{"formula": "tetragonal ordered Li2Cd0.5Zn0.5Sn", "sg": "P-4m2", "xc": "DFT-r2SCAN", "energy above the convex hull [meV per atom]": 9, "atomization energy per atom [eV per atom]": 2.28, "Fermi-level density of states [per eV per atom]": 0.017, "band value of the electronic specific heat coefficient [mJ/(mol K²)]": 0.16, "theoretical density [g cm⁻³]": 5.08, "formation energy per atom including spin-orbit coupling [eV per atom]": -0.357}
{"formula": "orthorhombic ordered YIn0.5Ga1.5", "sg": "Fmmm", "xc": "DFT-r2SCAN", "energy above the convex hull [meV per atom]": 65, "atomization energy per atom [eV per atom]": 3.86, "Fermi-level density of states [per eV per atom]": 0.39, "band value of the electronic specific heat coefficient [mJ/(mol K²)]": 2.76, "theoretical density [g cm⁻³]": 6.23}